Calculated properties

Calculations on ordered Mg0.5Zn0.5Te (space group Pm, monoclinic) with r2SCAN yield an electron effective mass of 0.17 electron masses. With r2SCAN, we obtain for Mg2BN2Br (space group C2/c, monoclinic) a gap slope with pressure of 55.4 meV/GPa, a theoretical gap slope with log volume of -3.88 eV, a theoretical least direct gap slope with log volume of -4.05 eV and a hydrostatic bulk modulus of 70.0 GPa. With r2SCAN, we obtain for Mg2Pd5InSi2 (space group P4/mbm) a quadrupole coupling size (In) of 22.1 MHz, a highest NQR line (In) of 3.68 MHz, a field gradient Vzz (Si) of -1.66 ×10²¹ V/m² and a field gradient's asymmetry (Si) of 0.22. With r²SCAN+rVV10 with HSE06 band edges, we obtain for hexagonal MoSe2(0001) with an orthorhombic LaYO3(100) overlayer, coincidence cell 2 a valence offset (film less substrate) of -1.35 eV and a conduction offset (film less substrate) of 3.60 eV. Calculations on Lu2Fe3Al (space group R-3m) with r2SCAN yield a density of 9.18 g/cm³, an energy above competing phases of 3 meV/atom, a cohesive energy of 4.57 eV/atom and a states at Fermi level of 0.66 per eV per atom. Calculations on the (01-12) surface of Tl6TeO6 (space group R-3) (ending in TlO over Tl, from the bulk band edges) with HSE06 yield a surface electron affinity of 2.56 eV. With HSE06, we obtain for MoSnPtS6 (space group P3m1, trigonal) a density of states within about 0.2 eV of the Fermi level of 0.100 states/eV per atom. With HISS, we obtain for CoZn (space group Pm-3m) (remark: doubtful) a largest spin moment on one atom of 1.918 μB. With r²SCAN+D3(BJ), we obtain for ordered HfS0.4Se0.8Te0.8 (space group P3m1, trigonal) a density of 7.424 g/cm³, a mean distance to the nearest neighbour of 2.700 Å, a lattice constant a of 3.793 Å, a lattice constant c of 32.00 Å and a mean distance from the Hf site to its 6 nearest neighbours of 2.723 Å. With r2SCAN, we obtain for Ag2Mg3Sr2 (space group C2/m, monoclinic) a states at the Fermi level per eV per atom of its element (Sr 4d) of 0.71 and a states at the Fermi level per eV per atom of its element (Ag 4d) of 0.025. With r²SCAN shifted to the HSE06 gap, we obtain for Ir3CrNa4S8 (space group R-3m, rhombohedral) a theoretical onset above band gap of 0.08 eV, an onset of direct absorption at 10 per μm of 2.64 eV, a direct absorption at 589 nm of 0.16 per μm and an efficiency of an ideal solar cell 0.5 μm thick by direct absorption of 18.0 %. Calculations on IrCoHf (space group Imma, orthorhombic) with r²SCAN with spin–orbit coupling yield an orbital moments (spins along b, Co) of 0.113 μB and an orbital moments (spins along c, Co) of 0.111 μB.